| compound | space group | system | theory | remark | result |
|---|---|---|---|---|---|
| SrCa8As6 | R-3, no. 148 | substitutional C on the As site (C_As) | r2SCAN+rVV10 with HSE06 band edges | - | zero phonon line (electron capture at charge 0) 1.11 eV; relaxation energy (electron capture at charge 0) 0.39 eV; mean phonon energy (electron capture at charge 0) 24 meV; lower bound on the Huang Rhys factor (electron capture at charge 0) 16.7; classical barrier to nonradiative capture (electron capture at charge 0) 0.32 eV; emission peak if radiative (electron capture at charge 0) 0.71 eV |
| Ba3SiN3H | Cmce | - | HSE06 | - | calculated least direct gap 2.35 eV; calculated band gap with spin-orbit coupling 2.30 eV |
| CaOs3B2 | P6/mmm, no. 191 | - | r2SCAN | - | net moment 0.00 μB per atom |
| WFe14Ge | Cmmm, no. 65 | - | r2SCAN | - | states at Fermi level with spin-orbit coupling 0.57 per eV per atom |
| Ba2OBrI | C2/m, no. 12 | - | AM05 | - | calculated smallest direct gap 3.595 eV |
| Ga5N4P | R3m, no. 160 | neutral Ga interstitial (Ga_i), calculated in a cell of 30 atoms | HSE06 | - | density of states within about 0.4 eV of the Fermi level 0.092 states/eV per atom |
| Ni6Ga4AlTl | I4/mmm, no. 139 | - | MACE-MPA-0 (machine-learned potential) | - | energy of formation -0.26 eV per atom |
| Mg4Pt15Sb | P4/mmm, no. 123 | neutral Sb monovacancy (V_Sb), under antimony-rich conditions | r2SCAN | - | unrelaxed formation energy 1.97 eV; change of net moment 0.0 μB |
| Mg4InGa3Sb4Se4 | Pm | - | r2SCAN+rVV10 | - | energy of formation -0.77 eV per atom |
| glassy In26.5Mg8.7Zn8.2O56.6 | - | - | r2SCAN+rVV10 | a learned potential made the glass | mean Born charge (In) 3.16 e; mean Born charge (Mg) 2.03 e; mean Born charge (O) -2.09 e; mean Born charge (Zn) 2.10 e |
| ordered NiAl1.5In0.5 | Pn-3m, no. 224 | - | PBEsol | - | highest zone-centre vibration of the computed cell 297.6 cm⁻¹; energy of mixing from NiIn2 and NiAl2 in the Fm-3m structure 55.91 meV/atom |
| La2MgTiO6 | P2_1/c, no. 14 | substitutional Mn on the Mg site (Mn_Mg) | r2SCAN with HSE06 band edges | further charges may be stable | unpaired electrons (charge +5) 0.00; unpaired electrons (charge +2) 3; unpaired electrons (charge +1) 4; unpaired electrons (charge 0) 5 |
| NaIO2F2 | Cmcm, no. 63 | T/K = 300 | r2SCAN | - | lattice thermal conductivity (a) 1.7 W/(m K); lattice thermal conductivity (b) 1.1 W/(m K); lattice thermal conductivity (c) 1.9 W/(m K) |
| Ti12NbSn3 | Pmmm, no. 47 | - | r2SCAN | - | states at the Fermi level 0.98 per eV per atom |
| Ba8AgP5 | P222_1, no. 17 | temperature: 300 | Boltzmann equation in r2SCAN+rVV10 | - | mean lattice thermal conductivity in r2SCAN with dispersion forces at 300 K 0.96 W/(m K); lattice thermal conductivity in its worst direction at 300 K by the Boltzmann equation in r2SCAN 0.92 W/(m K); ratio of the best direction's lattice thermal conductivity to the worst's at 300 K by the Boltzmann equation in r2SCAN 1.07; mean width of the phonons, as a share of their frequency, at 300 K by the Boltzmann equation in r2SCAN 3.20 %; share of the lattice thermal conductivity that is tunnelling between modes at 300 K by the Boltzmann equation in r2SCAN 21.00 % |
| WMoMn4 | F-43m | - | r2SCAN | - | mean Bader basin volume (W) 18.0 Å³; mean Bader basin volume (Mo) 16.2 Å³; mean Bader basin volume (Mn) 11.8 Å³ |
| Ta2V3B2 | C2/m, no. 12 | - | r2SCAN | - | plasma frequency 4.27 eV; rms Fermi velocity 3.66 ×10⁵ m/s; resistivity times mean free path 10.4 ×10⁻¹⁶ Ω m²; lowest plasma frequency 3.24 eV; highest plasma frequency 4.77 eV; resistivity times mean free path along best axis 8.32 ×10⁻¹⁶ Ω m² |
| NiRhPdGa | F-43m, no. 216 | +2% equibiaxial strain in (001), other strain components zero | PBEsol+DMFT | - | largest lasting moment of a d shell in the paramagnet 0.792 μB; largest instantaneous moment of a d shell 1.172 μB |
| LaZn3As3 | Pnma, no. 62 | - | r2SCAN | - | band centre from the valence band top (filled shells, As 4s) -10.97 eV; electrons per atom (filled shells, As 4p) 4.4; band centre from the valence band top (filled shells, As 4p) -2.78 eV |
| P63/mmc CaIn2P2(0001) on Fd-3m Ge(111) | - | - | r2SCAN+rVV10 | - | shortest distance across 2.62 Å |
| Cs2PbS3 | C2/m, no. 12 | - | r2SCAN | - | calculated band gap 1.88 eV |
| Rb2Pu2ZrTe6 | C2/m | - | r2SCAN+rVV10 | - | energy above hull 30 meV/atom; cohesive energy 4.05 eV/atom; density 5.81 g/cm³; formation energy with spin-orbit coupling -1.294 eV/atom |
| Cs3Co2Br8 | R-3m | - | r2SCAN+U+rVV10 | - | volume 35.8 Å³ per atom |
| YWB4(010) surface | Pbam, no. 55 | terminated by B over B and Y | r2SCAN | - | work function 4.32 eV |